First-principles data

ZrZnPbAl (No. 47), -2.4% biaxial strain in the (001) plane, other dimensions held
functional: optB86b-vdW
theoretical electronic band gap: 0.00 eV

Cs2U3PuO12 (R-3m)
functional: HSE
theoretical direct band gap: 3.25 eV